DFT results

r2SCAN+U predicts that Ba2CuZnFe2F14 in C2/c has an n-type DOS effective mass of 21 m_e, an effective density of states in the conduction band at room temperature of 2.4e+21 cm⁻³, a CB1–CB2 separation within the CBM spin channel of 0.00 eV, an energy distance to the bottom of the conduction band of opposite spin of 0.57 eV, a valence-band density-of-states effective mass of 14 m_e and an effective density of states at the valence band edge at room temperature of 1.4e+21 cm⁻³.
r2SCAN+rVV10 shifted to the HSE06 gap gives C7H10BrNO4S in P-1 an index of refraction at 45° to the a-axis for a wavelength of 589 nm of 1.56, a n (λ = 589 nm, E at 22° to b) of 1.79 and a refractive index n for 589 nm light polarised at 39° to the c axis of 1.87.
DFT (PBEsol) gives Ga5N2PAs2 in R3m a DOS within ~0.2 eV of EF of 0.083 states/eV per atom.
r2SCAN meta-GGA gives Ta2CdC in R-3m a density of 13.07 g cm⁻³, a cohesive energy of 6.59 eV/atom and a density of states at the Fermi level of 0.419 per eV per atom.
r2SCAN+rVV10, from the Fermi surface predicts that Ag2HgZn2 in I4/mmm has an average Drude plasma frequency of 7.90 eV.
r2SCAN + SOC gives electrons in RbNdSe2 in R-3m a Seebeck coefficient α for a doping density of 1e+18/cm³ at room temperature of -532 μV K⁻¹, a Seebeck coefficient α for a doping density of 1e+19/cm³ at room temperature of -335 μV K⁻¹, a Seebeck coefficient α for a doping density of 1e+20/cm³ at room temperature of -154 μV K⁻¹ and a Seebeck coefficient α for a doping density of 1e+21/cm³ at room temperature of -43 μV K⁻¹.
r2SCAN+rVV10 predicts that Y5AgSe8 in F-43m (T/K = 600) has a 50% quantile of the κL-weighted phonon frequency distribution for a 100 nm grain size of 31 cm-1 and a 90% quantile of the κL-weighted phonon frequency distribution for a 100 nm grain size of 107 cm-1.
r2SCAN meta-GGA gives TiGaPt10P2 in I4/mmm a ΔHf of -0.61 eV/atom.
MS0 predicts that Au2NiSn in R3m (applied [1-100]–[0001] shear of +5.4%) has a DOS within ~0.2 eV of EF of 0.554 states/eV per atom and an average vF of 6.196 10⁵ m/s.
r2SCAN meta-GGA predicts that TmBi2O4Cl in P4/mmm has an n-type DOS effective mass of 0.29 m_e, an effective density of states in the conduction band at room temperature of 3.9e+18 cm⁻³, an energy separation to the next conduction band of 2.30 eV, an effective mass (holes) of 1.0 m_e, a valence-band density-of-states effective mass of 1.9 m_e and an effective density of states at the valence band edge at room temperature of 6.8e+19 cm⁻³.
r2SCAN+U gives V2O3F in Imma (T/K = 600) a lattice thermal conductivity along the a axis of 11 W m-1 K-1, a lattice thermal conductivity κl in the b direction of 7.6 W m-1 K-1 and a lattice thermal conductivity along [001] of 4.0 W m-1 K-1.
r2SCAN meta-GGA predicts that morinite (NaCa2Al2(PO4)2(OH)F4·2H2O) has an n-type DOS effective mass of 0.53 m_e, an effective density of states in the conduction band at room temperature of 9.5e+18 cm⁻³, an energy separation to the next conduction band of 1.03 eV, an effective mass (holes) of 6.5 m_e, a valence-band density-of-states effective mass of 11 m_e and an effective density of states at the valence band edge at room temperature of 9.1e+20 cm⁻³.
r2SCAN+rVV10 gives ZnIn2SnCl6 in P1 an electron effective mass of 1.90 m_e.
r2SCAN+rVV10 predicts that MnSnSe4 in P2/m (T/K = 600) has a median phonon mean free path for heat conduction of 30 nm, a median group speed of heat-conducting phonon modes of 2.3 km/s and a median heat-carrier lifetime of 11 ps.
DFT-LDA gives NiW in Pm-3m (remark: doubtful: it includes the strain energy of another functional's geometry) a ΔHf of 0.30 eV/atom.
r2SCAN meta-GGA gives CaPtGe2 in Immm a theoretical band gap in the presence of spin-orbit coupling of 0.00 eV.